formula; symmetry; case; method; result
Al2GeN4Zn(1 0 1) slab; I-42m; outermost layer a half layer of Zn, subsurface N, from the bulk band edges; r²SCAN; surface electron affinity (EA) 2.72 eV
Cs2CaCdI6; -; (10-10) film, about 7 Å thick, with Br for the outermost I; TASK; electron affinity (EA) 1.56 eV
BaSe3(1 0 1) slab; P-42_1m; outermost layer Se, subsurface Ba, Se and Se, from the bulk band edges; HSE06; surface electron affinity (EA) 3.27 eV
CuMgP2Y(10-12) slab; P3m1; outermost layer P, subsurface YCu, from the bulk band edges; HSE06; surface electron affinity (EA) 3.58 eV